First-principles data

At the r2SCAN level, AlVZnO4 (Imma, orthorhombic) (remark: other calculations of this phase find no net moment) shows a net moment per formula unit of 2.00 μB.